Computed values

When YBi2TaO8 [Cmmm] is calculated with r²SCAN, the unit cell volume is 341.8 Å³ and the number of atoms in the cell is 24.
We ran r²SCAN+rVV10 on Tb6CoTe2 [Pmc21] and found that its conventional cell volume (Z = 2) is 472.0 Å³.
We ran HSE06 on V3C4 [Immm] and found that its unit cell volume (Z = 2) is 110.1 Å³ and its volume per atom is 7.862 Å³.
We ran r²SCAN on NSnTa₂ [P3̄m1] and found that its volume of the unit cell (Z = 2) is 133.0 Å³.
We ran sX-LDA on CsHI₂ [I4/mcm] and found that its cell volume V is 613.9 Å³ and its number of atoms in the cell is 16.
We ran PBE on InMn₂NaTe₄ [I4̄2m] and found that its unit cell volume is 551.0 Å³, its number of atoms in the cell is 16 and its volume per atom is 34.44 Å³.
We ran PET-OMAD-S (machine-learned potential) on HfN₃TaTi [P3m1] and found that its unit cell volume (6 atoms) is 62.34 Å³.
We ran r²SCAN on Ti₃W [P2₁/m] and found that its unit-cell volume (Z = 2) is 134.5 Å³.
When Al4GaSb4As [Imm2] is calculated with PBEsol, the unit-cell volume is 554.1 Å³ and the number of atoms in the cell is 20.
When ClI₂Rh [C2/m] is calculated with optB88-vdW, the volume of the conventional unit cell is 494.2 Å³ and the number of formula units Z is 4.
We ran PET-OMat-S (machine-learned potential) on ZrMoGe [Pnma] and found that its volume of the unit cell is 211.5 Å³, its number of atoms in the cell is 12 and its volume per atom is 17.62 Å³.
When YNi4Si6 [I-42m] is calculated with PET-OMat-S (machine-learned potential), the conventional cell volume is 312.1 Å³ and the number of formula units Z is 2.
We ran PET-MAD-S 1.6 (machine-learned potential) on AsIn₇P₆ [R3m] and found that its unit cell volume (hexagonal axes) is 1096 Å³, its number of atoms in the cell is 42 and its volume per atom is 26.09 Å³.
When BiCaLi [Pnma] is calculated with r²SCAN+rVV10, the unit cell volume is 307.3 Å³ and the number of formula units Z is 4.
We ran SevenNet-0 (machine-learned potential) on Au₂Gd₂Sn [P4/mbm] and found that its cell volume is 246.1 Å³ and its number of atoms in the cell is 10.
We ran HSE06 on AlB2-type B₂Cr [P6/mmm] and found that its volume of the unit cell is 23.85 Å³ and its number of atoms in the cell is 3.
When CuInMn₂S₄ [I4̄2m] is calculated with PBEsol, the unit-cell volume (Z = 2) is 319.9 Å³.
We ran EAM (force field) on Fe₂Ni₃Pt₄ [C2/m] and found that its unit cell volume is 223.6 Å³ and its number of atoms in the cell is 18.
When Ta2C [P-31m] is calculated with PET-OMat-S (machine-learned potential), the unit cell volume (9 atoms) is 125.8 Å³ and the volume per atom is 13.98 Å³.
We ran PBE on Se₄TaTl₃ [I4̄3m] and found that its volume of the unit cell (Z = 2) is 524.6 Å³ and its volume per atom is 32.79 Å³.
We ran r²SCAN+SOC on stannite Cu₂S₄SiZn [I4̄2m] and found that its volume of the conventional unit cell (16 atoms) is 286.3 Å³.
When CrNiPd₆ [P4/mmm] is calculated with HSE06 (remark: not the ground state; doubtful), the unit cell volume is 117.3 Å³ and the number of atoms in the cell is 8.
We ran MACE-MPA-0 (machine-learned potential) on CSn₁₁ [P3m1] and found that its volume of the conventional unit cell is 392.3 Å³ and its number of formula units Z is 1.
We ran PBEsol on Ag₂AuSn₃ [Fmm2] and found that its volume of the conventional unit cell is 508.6 Å³, its number of formula units Z is 4 and its volume per atom is 21.19 Å³.
We ran r²SCAN on InNbO4 [P2/c] and found that its unit-cell volume is 145.1 Å³ and its number of atoms in the cell is 12.
We ran PET-OMat-S (machine-learned potential) on Co₂InY [Pmma] and found that its unit cell volume (Z = 2) is 143.6 Å³.
When Hf3S3TeSe2 [C2/m] is calculated with PBE+D3(BJ), the conventional cell volume is 854.7 Å³, the number of formula units Z is 4 and the volume per atom is 23.74 Å³.
We ran r²SCAN on BCu₄Sc [R3m] and found that its unit cell volume (hexagonal axes) is 212.8 Å³, its number of atoms in the cell is 18 and its volume per atom is 11.82 Å³.
We ran r²SCAN on MgO [Pm3̄m] and found that its unit cell volume (2 atoms) is 18.06 Å³.
When Al₂AsP [P3m1] is calculated with SevenNet-0+D3(BJ) (machine-learned potential), the unit cell volume (8 atoms) is 171.7 Å³.
We ran r²SCAN+rVV10 on CaCl₆HgK₂ [R3] and found that its volume of the conventional unit cell (hexagonal axes, 30 atoms) is 844.8 Å³ and its volume per atom is 28.16 Å³.
We ran MACE-MPA-0+D3(BJ) (machine-learned potential) on GeO₅SrTi [P2₁/c] and found that its unit cell volume (32 atoms) is 413.5 Å³.